DFT results

When Co3Fe5Ni2 [P4/mmm, tetragonal] is calculated with GGA-PBE, the total magnetic moment per formula unit is 19.68 μB.
We ran HSE06+D3 on MgO3Te [R-3, rhombohedral] and found that its net magnetic moment is 0.00 μB per formula unit.